Within r2SCAN meta-GGA, Sr2ZnRhO6 (R-3) is found to have a conduction-band density-of-states effective mass of 2.2 m0, an effective conduction band density of states (300 K) of 8e+19 cm^-3, a CB1–CB2 separation within the CBM spin channel of 0.27 eV, an effective mass of holes of 2.3 m0, a density-of-states mass md* for holes of 3.2 m0 and a valence-band effective DOS at 300 K of 1.4e+20 cm^-3.
L12 TiPd₃ (ε_biax = +1% in the (001) plane) was studied in r2SCAN meta-GGA, where its lowest optical phonon frequency at Γ (imaginary shown as negative) equals 128.3 cm⁻¹.
Electrons as charge carriers in NaAl(CO₃)(OH)₂ (No. 74) was studied in HSE06 + spin-orbit coupling, where its peak relaxation-time-normalized power factor at 300 K with S at least 100 μV K⁻¹ in absolute value equals 3.1 ×10¹⁰ W/(m K² s) and its peak relaxation-time-normalized power factor at 600 K with S at least 100 μV K⁻¹ in absolute value equals 10 ×10¹⁰ W/(m K² s).
Fe₄N₃ (No. 139) (ferromagnetic (110) sheets with alternating magnetization) was studied in r2SCAN meta-GGA, where its magnetic moment equals 0.0 μ_B/atom.
Within DFT (PBEsol), CuCdInS₃ (No. 8) is found to have a volume per atom of 22 Å³ per atom.
Within r²SCAN with HSE06 band edges, a Vac_Mg center in Mg₆SeS₅ (No. 12) (8j site at (0.24, 0.33, 0.75), most favorable growth conditions for the defect) is found to have an E_form (EF at midgap) of 0.46 eV.
A Vac_Sc center in Y₅ScN₆ (No. 12) (under the most favorable growth conditions for the defect) was studied in r²SCAN with HSE06 band edges, where its E_form at the VBM (q = +3) equals 4.59 eV, its E_form at the VBM (q = -2) equals 7.01 eV and its E_form at the VBM (q = -3) equals 7.04 eV.
Within HSE06 hybrid DFT, MgHg₃Cl₈ (No. 166) is found to have a calculated min. direct gap of 3.39 eV, a calculated band-gap energy (incl. SOC) of 3.36 eV and a calculated lowest direct bandgap including spin-orbit interaction of 3.36 eV.